Calculated properties

Formula & Space group & Theory & Result \\
\hline
C$_{12}$H$_{10}$Br$_2$Se$_2$ & P2$_1$ & r²SCAN+rVV10 & unit-cell volume (52 atoms) 653.1 Å³ \\
Pt$_8$Re & I4/mmm & r²SCAN+SOC & unit cell volume 273.4 Å³; number of atoms in the cell 18 \\